r2SCAN gives TaPt4Be3 (space group P4/mmm) a Ta 5d electron count per atom (filled states) of 4.0, an occupied Ta 5d band centre relative to EF of -3.00 eV, a Pt 5d electron count per atom (filled states) of 8.8 and an occupied Pt 5d band centre relative to EF of -4.65 eV. r²SCAN+rVV10 predicts that SiOCl2 (space group P-1) has a Si 3p electron count per atom (filled states) of 1.0, a normalized first moment of the occupied Si 3p projected density of states about the VBM of -4.13 eV, an O 2p electron count per atom (filled states) of 5.2, a normalized first moment of the occupied O 2p projected density of states about the VBM of -3.54 eV, a Cl 3p electron count per atom (filled states) of 5.3 and a normalized first moment of the occupied Cl 3p projected density of states about the VBM of -1.50 eV. r²SCAN+rVV10 predicts that Ba2Au3InSb4 (space group P-4m2) has an In 5p electron count per atom (filled states) of 2.1, a Sb 5s electron count per atom (filled states) of 1.7, an occupied Sb 5s band centre relative to EF of -9.61 eV, a Sb 5p electron count per atom (filled states) of 3.9 and an occupied Sb 5p band centre relative to EF of -3.32 eV. r²SCAN+rVV10 gives Bi2CuSbSe5 (space group Cmc21) a Bi 6s electron count per atom (filled states) of 1.9, a normalized first moment of the occupied Bi 6s projected density of states about the VBM of -10.95 eV, a Bi 6p electron count per atom (filled states) of 2.4, a Cu 3d electron count per atom (filled states) of 9.7, a normalized first moment of the occupied Cu 3d projected density of states about the VBM of -1.84 eV and a Sb 5s electron count per atom (filled states) of 1.9. r2SCAN gives La5NiZn4 (space group P4/mmm) a Zn 3d electron count per atom (filled states) of 9.9 and an occupied Zn 3d band centre relative to EF of -7.19 eV. r2SCAN predicts that half-Heusler TiPdSb has a Ti 3d electron count per atom (filled states) of 2.8, an occupied Ti 3d band centre relative to EF of -2.27 eV, a Pd 4d electron count per atom (filled states) of 9.3, an occupied Pd 4d band centre relative to EF of -4.78 eV, a Sb 5s electron count per atom (filled states) of 1.6 and an occupied Sb 5s band centre relative to EF of -10.80 eV. r2SCAN predicts that LaRhN3 (space group Cmmm) has a La 5d electron count per atom (filled states) of 1.5, an occupied La 5d band centre relative to EF of -3.01 eV, a La 4f electron count per atom (filled states) of 0.2, an occupied La 4f band centre relative to EF of -2.12 eV, a Rh 4d electron count per atom (filled states) of 7.7 and an occupied Rh 4d band centre relative to EF of -2.59 eV. r²SCAN+rVV10 gives KHg2AuCl8 (space group P-1) a Cl 3p electron count per atom (filled states) of 5.5 and a normalized first moment of the occupied Cl 3p projected density of states about the VBM of -1.64 eV. r2SCAN gives Mg2Pd8Bi (space group C2/m) a Pd 4d electron count per atom (filled states) of 9.5, an occupied Pd 4d band centre relative to EF of -2.64 eV, a Bi 6s electron count per atom (filled states) of 1.7, an occupied Bi 6s band centre relative to EF of -11.44 eV, a Bi 6p electron count per atom (filled states) of 3.1 and an occupied Bi 6p band centre relative to EF of -4.34 eV. r²SCAN+rVV10 gives CsYGeBr6 (space group P312) a Br 4p electron count per atom (filled states) of 5.4 and a normalized first moment of the occupied Br 4p projected density of states about the VBM of -1.87 eV. r2SCAN gives Sc2AgZn3 (space group Fmmm) a Sc 3d electron count per atom (filled states) of 2.1, an occupied Sc 3d band centre relative to EF of -1.70 eV, an Ag 4d electron count per atom (filled states) of 9.8, an occupied Ag 4d band centre relative to EF of -5.33 eV, a Zn 3d electron count per atom (filled states) of 10 and an occupied Zn 3d band centre relative to EF of -7.33 eV. r2SCAN predicts that TaFe4In (space group F-43m) has an In 5p electron count per atom (filled states) of 2.7 and an occupied In 5p band centre relative to EF of -3.83 eV. r2SCAN gives BaMg9In3 (space group C2/m) a Ba 5p electron count per atom (filled states) of 6.0, an occupied Ba 5p band centre relative to EF of -13.79 eV, an In 5s electron count per atom (filled states) of 1.6, an occupied In 5s band centre relative to EF of -5.67 eV, an In 5p electron count per atom (filled states) of 3.5 and an occupied In 5p band centre relative to EF of -2.58 eV. r²SCAN+rVV10 gives Ta2NbTe4Se2 (space group P3m1) a Te 5p electron count per atom (filled states) of 4.2, an occupied Te 5p band centre relative to EF of -2.83 eV, a Se 4p electron count per atom (filled states) of 4.4 and an occupied Se 4p band centre relative to EF of -3.10 eV. r2SCAN predicts that PdAu3Zn4 (space group Pmma) has a Pd 4d electron count per atom (filled states) of 9.6, an occupied Pd 4d band centre relative to EF of -3.14 eV, an Au 5d electron count per atom (filled states) of 9.8, an occupied Au 5d band centre relative to EF of -5.17 eV, a Zn 3d electron count per atom (filled states) of 10 and an occupied Zn 3d band centre relative to EF of -7.80 eV. r²SCAN+rVV10 predicts that C5H7FO4 (space group P21/c) has a F 2p electron count per atom (filled states) of 5.3 and a normalized first moment of the occupied F 2p projected density of states about the VBM of -4.35 eV.